Computed values

K₂Zr(BO₃)₂ in R-3m, N-for-O substitution (N_O) by r2SCAN with HSE06 band edges → zero-phonon line for electron capture in charge state 0 2.92 eV, lattice reorganization energy λ (e⁻ capture, initial q = 0) 1.26 eV, mean energy of the phonons coupled to electron capture by a center of charge 0 84 meV, lower bound on the Huang–Rhys factor S for electron capture in charge state 0 14.9, classical barrier height Eb for radiationless electron capture at defect charge 0 0.55 eV, emission peak energy for radiative electron capture in charge state 0 1.66 eV
FeCo₂Ge in P4/mmm, +0.8% biaxial strain parallel to (001) by PBEsol+DMFT → calculated energy band gap 0.0 eV